First-principles data

formula; symmetry; case; method; remark; result
As2In4NP; P3m1; -; PET-MAD-S 1.6 (machine-learned potential); -; formation energy -0.2 eV atom⁻¹
CaO4Sr; C2/m; at 12 GPa; M11; -; calculated smallest direct gap 10.02 eV
BiMg2O6Sc; R3; -; MACE-MPA-0 (machine-learned potential); -; "Hill-averaged shear modulus G_H 72.81 GPa; E_Hill 186.5 GPa; elastic modulus C11 247.7 GPa; elastic modulus C12 104.7 GPa; elastic modulus C13 87.73 GPa; elastic modulus C33 223.4 GPa"
CHo2N6Si4; P2_1/c; C-site B; r2SCAN with HSE06 band edges; 4f levels left out; "acceptor ionization energy (0/−) 1.26 eV; acceptor level (0/−) below E_c 3.17 eV"